First-principles data

## Cd2Ge2As3P (C2, monoclinic)
hybrid DFT (HSE06) results
unit-cell volume (16 atoms): 393.3 Å³
volume per atom: 24.58 Å³

## CsNb3S6 (P1, triclinic)
DFT (r2SCAN) results
unit cell volume (Z = 4): 1063 Å³
volume per atom: 26.58 Å³

## Ca4Ta2O9 (P-3c1, trigonal)
DFT (r2SCAN) results
conventional cell volume (Z = 2): 403.5 Å³
volume per atom: 13.45 Å³

## KTlSe2 (I4/mcm, tetragonal)
DFT-PBEsol results
unit cell volume: 454.9 Å³
number of atoms in the cell: 16

## RhIn (R-3m, rhombohedral)
DFT-PBEsol results
unit cell volume (hexagonal axes, Z = 3): 97.41 Å³
volume per atom: 16.23 Å³

## Cs4MgCl6 (R-3c)
r2SCAN+rVV10 results
volume of the unit cell (hexagonal axes): 2266 Å³
number of atoms in the cell: 66
volume per atom: 34.33 Å³

## CoNi (R-3m)
optB86b-vdW results
unit cell volume (hexagonal axes): 63.40 Å³
number of formula units Z: 3
volume per atom: 10.57 Å³

## Ag5Al (P-3m1)
DFT (r2SCAN) results
unit cell volume: 101.8 Å³
number of formula units Z: 1
volume per atom: 16.97 Å³